Simulation summary

| compound | space group | theory | CIE L* | colour parameter a* | b* | metric chroma C*_ab |
|---|---|---|---|---|---|---|
| tetragonal Pd3Co | I4/mmm, #139 | DFT (r2SCAN) | 86 | 0.00 | 2 | 2 |
| cubic AlRhRuTa | F-43m, #216 | DFT (r2SCAN) | 74 | -1 | 1 | 1 |
| orthorhombic Al3GaLa2 | Pmm2, #25 | DFT (r2SCAN) | 74 | 0.00 | -3 | 3 |
| hexagonal Hf4C3As | P6_3/mmc, #194 | DFT (r2SCAN) | 69 | 2 | -1 | 2 |